## bismuth iridate pyrochlore, dilute V impurity
r2SCAN results
remark: it replaces Ir; with a chemical potential of -0.69 eV for the replaced atom
E_sol relative to the pure solute element: -5.58 eV

## L12 scandium trialuminide (space group Pm-3m, #221), dilute Pd impurity
r2SCAN results
remark: it replaces Al; with a chemical potential of -0.33 eV for the replaced atom
E_sol relative to the pure solute element: -1.55 eV

## YMoC2 (space group Pnma, #62), dilute Cu impurity
r2SCAN results
remark: it replaces C; with a chemical potential of 0.0 eV for the replaced atom
E_sol relative to the pure solute element: 1.53 eV

## Nb3B3C (space group Cmcm, #63), dilute Zr on the Nb site
r2SCAN results
remark: with a chemical potential of -1.38 eV for the replaced atom
E_sol relative to the pure solute element: -1.98 eV